According to PET-MAD-S 1.6 (machine-learned potential), ferroelectric orthorhombic zirconium(IV) oxide ((001)-plane biaxial strain: -1%) has a strain-induced change in total energy of 3.159 meV atom⁻¹ and a mean in-plane normal stress in the tension-positive convention of -4.563 GPa.
According to MACE-MPA-0 (machine-learned potential), CrNbN2 (No. 123) (+0.8% [001] uniaxial strain) has a strain-induced change in total energy of 0.769 meV atom⁻¹ and an applied uniaxial stress (σ > 0 for tension) of 3.018 GPa.
According to PET-OMAD-S (machine-learned potential), GaAl5As6 (No. 8) (+2% [100] uniaxial strain) has a strain-induced change in total energy of 2.681 meV atom⁻¹ and an applied uniaxial stress (σ > 0 for tension) of 1.902 GPa.
At the vdW-DF-C09 level, WMoSe4 (No. 187) ((0001)-plane biaxial strain: +4.5%) shows a strain-induced change in total energy of 55.06 meV atom⁻¹ and a mean in-plane normal stress in the tension-positive convention of 9.054 GPa.
According to Vashishta (force field), alpha-quartz silicon(IV) oxide (+2% [0001] uniaxial strain, lateral dimensions fixed) has a strain-induced change in total energy of 1.143 meV atom⁻¹ and an applied uniaxial stress (σ > 0 for tension) of 1.400 GPa.
According to PBEsol+D3(BJ), L12 Ag3In ((001)-plane biaxial strain: -1.5%) (remark: doubtful: the k-mesh, or the interpolation on it, may be too coarse) has a strain-induced change in total energy of 0.323 meV atom⁻¹ and a mean in-plane normal stress in the tension-positive convention of -0.823 GPa.
At the DFT (PBE) level, In2GaAlAs4 (No. 25) ((100)-plane biaxial strain: +0.5%) shows a strain-induced change in total energy of 0.388 meV atom⁻¹ and a mean in-plane normal stress in the tension-positive convention of 0.469 GPa.
According to Stillinger-Weber (force field), zinc-blende ZnS (No. 216) ((001)-plane biaxial strain: +0.8%) has a strain-induced change in total energy of 0.648 meV atom⁻¹ and a mean in-plane normal stress in the tension-positive convention of 0.651 GPa.
According to PET-OMat-S (machine-learned potential), MgZnO2 (No. 187) (-1% [1-100] uniaxial strain) has a strain-induced change in total energy of 0.343 meV atom⁻¹ and an applied uniaxial stress (σ > 0 for tension) of -0.959 GPa.
At the r²SCAN+rVV10 level, B2NAs (No. 115) ((001)-plane biaxial strain: +2%) shows a strain-induced change in total energy of 10.10 meV atom⁻¹ and a mean in-plane normal stress in the tension-positive convention of 8.427 GPa.
At the vdW-DF-C09 level, Sr2ZnN2 (No. 139) (+2.25% equibiaxial strain in (001), other strain components zero) shows a strain-induced change in total energy of 10.18 meV atom⁻¹ and a mean in-plane normal stress in the tension-positive convention of 3.653 GPa.
According to DFT (PBEsol), hexagonal InGaO3 (P63/mmc) (+1.6% uniaxial strain along [0001]) has a strain-induced change in total energy of 1.569 meV atom⁻¹ and an applied uniaxial stress (σ > 0 for tension) of 3.147 GPa.
At the PET-MAD-S 1.6 (machine-learned potential) level, Sn2Ge2STe3 (No. 8) ((010)-plane biaxial strain: -1%) shows a strain-induced change in total energy of 1.108 meV atom⁻¹ and a mean in-plane normal stress in the tension-positive convention of -0.633 GPa.
At the SevenNet-l3i5+D3(BJ) (machine-learned potential) level, HfSiC2 (No. 156) ((0001)-plane biaxial strain: +0.8%) shows a strain-induced change in total energy of 0.746 meV atom⁻¹ and a mean in-plane normal stress in the tension-positive convention of 1.068 GPa.
According to PET-OMat-S (machine-learned potential), ScAuGe (P63mc) (-4.5% biaxial strain in the (0001) plane) has a strain-induced change in total energy of 64.93 meV atom⁻¹ and a mean in-plane normal stress in the tension-positive convention of -12.43 GPa.
According to DFT (PBEsol), LiNbO2 (P63/mmc) (-1.5% biaxial strain in the (0001) plane) has a strain-induced change in total energy of 7.937 meV atom⁻¹ and a mean in-plane normal stress in the tension-positive convention of -8.696 GPa.
At the PET-MAD-S 1.6 (machine-learned potential) level, zinc-blende ZnSe (No. 216) (+1.5% equibiaxial strain in (001), other strain components zero) shows a strain-induced change in total energy of 4.181 meV atom⁻¹ and a mean in-plane normal stress in the tension-positive convention of 1.891 GPa.
According to CHGNet 0.3.0 (machine-learned potential), AlB2-type scandium diboride (No. 191) ([11-20]–[0001] shear strain: +3%) has a strain-induced change in total energy of 1.912 meV atom⁻¹ and a shearing stress (τ) of 2.024 GPa.
According to DFT (LDA), Sn2GeSi (No. 115) ((001)-plane biaxial strain: +2.4%) has a strain-induced change in total energy of 9.666 meV atom⁻¹ and a mean in-plane normal stress in the tension-positive convention of 2.280 GPa.
At the DFT (PBEsol) level, ZrSiC2 (No. 156) (+2.4% [11-20] uniaxial strain, lateral dimensions fixed) shows a strain-induced change in total energy of 5.926 meV atom⁻¹ and an applied uniaxial stress (σ > 0 for tension) of 6.022 GPa.
According to PET-MAD-S 1.6 (machine-learned potential), TiP-type zirconium monoarsenide ((0001)-plane biaxial strain: +1%) has a strain-induced change in total energy of 1.646 meV atom⁻¹ and a mean in-plane normal stress in the tension-positive convention of 1.299 GPa.
At the GFN1-xTB (tight binding) level, wurtzite BP (P63mc) (-3.6% biaxial strain in the (11-20) plane, other dimensions held) shows a strain-induced change in total energy of 45.70 meV atom⁻¹ and a mean in-plane normal stress in the tension-positive convention of -18.37 GPa.
At the GFN1-xTB (tight binding) level, anti-rutile dititanium nitride ((001)-plane biaxial strain: +2.4%) shows a strain-induced change in total energy of 12.16 meV atom⁻¹ and a mean in-plane normal stress in the tension-positive convention of 6.084 GPa.
According to DFT (PBE), RuNiGeSi (No. 4) (+1% [010] uniaxial strain) has a strain-induced change in total energy of 0.584 meV atom⁻¹ and an applied uniaxial stress (σ > 0 for tension) of 1.525 GPa.